DFT results

vdW-DF-C09 gives NiPt in R-3m a net magnetic moment per f.u. of 1.02 μ_B.
r²SCAN gives SrBO2(ClO2) in Cm a magnetic moment of 0.00 μB per formula unit.
GGA-PBE gives D03 Ti3Nb (remark: other calculations of this phase find no net moment) a net moment per formula unit of 1.50 μB.
GGA-PBE predicts that MnFe2Pt in Pmm2 (remark: another spin order may be lower) has a net magnetic moment of 9.17 μB per formula unit.
r²SCAN gives FeCo2Ni in P4/mmm a magnetic moment of 7.12 μB/formula unit.
r²SCAN gives ThUSb2S2 in P4/nmm (remark: the magnetic order is undecided) a total magnetic moment of 2.89 μB per formula unit.
r²SCANh gives Al2AsP in P-4m2 a total magnetic moment of 0.00 μB/formula unit.
GGA-PBE gives Co2WCrO8 in P2 (remark: another spin order may be lower) a magnetic moment of 2.00 μB/formula unit.
HSE06 predicts that MgGa2GeO6 in R3 has a net moment per formula unit of 0.00 μB.
HSE06+D3 gives Hg2P2Se6 in R-3 a total magnetic moment per formula unit of 0.00 μB.
r²SCAN+rVV10 predicts that CdGaSbTe in Pmn2_1 has a net magnetic moment per f.u. of 0.00 μ_B.
GGA-PBEsol predicts that Co4AlSiO8 in F-43m (remark: another spin order may be lower) has a magnetic moment of 13.00 μB per formula unit.
r²SCAN predicts that MnTiN2 in I4_1/amd has a total magnetic moment of 3.70 μB/formula unit.
r²SCAN gives Gd2PdPt3Sn2 in P3m1 a total magnetic moment per formula unit of 14.41 μB.
r²SCAN+rVV10 gives Fe2ZrS7 in Pmn2_1 a magnetic moment of 0.00 μB/formula unit.
r²SCAN predicts that Sc7ZrMo12O48 in P1 has a magnetic moment per formula unit of 0.00 μB.